Simulation summary

Formula; Symmetry; Method; Remark; Result
monoclinic Ni₅O₆; C2/m, #12; r²SCAN+U; -; "unit cell volume 212.1 Å³; number of formula units Z 2"
hexagonal LuAuGe; P6₃mc, #186; GGA-PBE; -; "unit cell volume 122.5 Å³; number of atoms in the cell 6"
cubic Mn₃Ni; Pm-3m, #221; GGA-PBE; not the ground state; unit cell volume (Z = 1) 42.75 Å³
orthorhombic Cs₃VO₂S₂; Imm2, #44; PBEsol+U; -; unit cell volume (Z = 2) 499.8 Å³